Computed values

Tl2CN2 (space group P-1), (01-1) surface by r²SCAN+rVV10 → surface electron affinity χ from a semilocal functional 2.71 eV, surface semilocal ionization energy 4.47 eV
Li3Ni4SbO8 (1 0 -1) (space group C2/m) by r²SCAN+rVV10 (remark: a learned potential puts a cut that couldn't be used 0.60 J/m² lower) → surface electron affinity χ from a semilocal functional 3.27 eV, surface semilocal ionization energy 4.92 eV